Compound & Space group & System & Functional & Result \\
\hline
orthorhombic TiY$_2$O$_5$ & - & aluminum at the titanium position (AlTi) & r²SCAN with HSE06 band edges & photoluminescence linewidth at 300 K for recombination of a conduction-band electron with the defect in charge state 0 0.72 eV \\
I-42d ZnCN2(100) on P42/mnm GeO2(101) & - & - & r²SCAN+rVV10 & shortest interatomic distance across the interface 1.94 Å; interface dipole (ID) -2.18 eV \\
rhombohedral PaMn$_3$Na$_4$Se$_8$ & #166 & - & r2SCAN & average Bader volume of Na 9.5 Å^3; average Bader volume of Mn 12.4 Å^3; average Bader volume of Pa 19.6 Å^3; average Bader volume of Se 34.4 Å^3 \\
hexagonal InPdLa & #189 & - & r2SCAN & linear strain along a (%) per 1% increase in volume 0.37; relative change in cell parameter c (%) for a relative volume change of 1% 0.26 \\
monoclinic Hf$_4$Ca$_3$SrO$_{12}$ & #6 & fluorine at the oxygen position (FO), 1b position, fractional coordinates 0.09, 0.5, 0.49, optimal growth conditions for forming the defect & r²SCAN with HSE06 band edges & formation energy for E$_F$ in the middle of the band gap -1.09 eV \\
ferroelectric LiNbO3 & R3c & Zr on Li's site & HSE06 & E(2+/3+) - E$_{VBM}$ 4.06 eV; E$_{CBM}$ - E(2+/3+) 1.06 eV \\
Sn2Mg2SeTe3 & P3m1 & - & MVS & computed minimum direct band gap 0.750 eV \\
tetragonal Ga$_2$ZnSe$_4$ & #111 & holes & HSE06 + spin-orbit coupling & S at carrier concentration 1e+18 cm⁻³ and T = 900 K 729 uV/K; S at carrier concentration 1e+19 cm⁻³ and T = 900 K 531 uV/K; S at carrier concentration 1e+20 cm⁻³ and T = 900 K 337 uV/K; S at carrier concentration 1e+21 cm⁻³ and T = 900 K 165 uV/K \\
monoclinic Zr$_2$Hf$_2$C$_3$ & #12 & - & r2SCAN & R(450 nm) 39 %; R(550 nm) 41 %; R(633 nm) 42 %; R(650 nm) 43 % \\
tetragonal ZnRh$_3$Ca$_2$Ge$_4$ & #115 & - & r2SCAN & density of states at the Fermi energy 0.57 per eV per atom \\
trigonal AlGa$_5$P$_4$Sb$_2$ & #156 & - & r2SCAN & density 4.471 g cm⁻³; mean NN distance 2.409 Å; lattice parameter a 4.003 Å; unit cell dimension c 19.88 Å; average P-site bond length (4 nearest neighbors) 2.410 Å \\
trigonal Ga$_2$Mg$_2$TeS$_4$ & #164 & - & HSE06 & computed electronic band gap 0.00 eV \\